Calculated properties

According to PET-OMat-S (machine-learned potential), B2 ScRh in Pm-3m has a volume of the unit cell of 33.77 Å³, a number of atoms in the cell of 2 and a volume per atom of 16.88 Å³.
At the MACE-MPA-0 (machine-learned potential) level, D022 NbPd3 in I4/mmm shows a volume of the unit cell of 125.6 Å³ and a number of atoms in the cell of 8.
At the SevenNet-l3i5 (machine-learned potential) level, TiSiO$_{4}$ (titanium orthosilicate) in F-43m, No. 216 shows a unit cell volume (24 atoms) of 503.8 Å³ and a volume per atom of 20.99 Å³.
According to SevenNet-l3i5+D3(BJ) (machine-learned potential), Sr5B3O9F in Cm has a volume of the unit cell of 533.8 Å³ and a number of atoms in the cell of 36.
At the r2SCAN+rVV10 level, La$_{3}$Bi$_{2}$Se$_{3}$ in I4/mmm, No. 139 shows a volume of the conventional unit cell (16 atoms) of 476.8 Å³ and a volume per atom of 29.80 Å³.
According to SOGGA, CrPd in P4/mmm has a volume of the unit cell of 26.45 Å³ and a number of formula units Z of 1.
According to GGA-PBEsol, TiSn$_{3}$O$_{6}$ in P4/mmm, No. 123 has a unit cell volume (10 atoms) of 126.4 Å³.
At the r2SCAN+rVV10 level, C$_{26}$H$_{28}$O$_{2}$S$_{4}$ in P-1, No. 2 shows a cell volume V of 559.2 Å³, a number of formula units Z of 1 and a volume per atom of 9.320 Å³.